Simulation summary

When Al₃CuHf₂ (space group P6₃/mmc) is calculated with DFT (r2SCAN), the total DOS at the Fermi energy calculated with SOC is 0.52 per eV per atom and the E_coh with spin-orbit coupling is 4.95 eV per atom.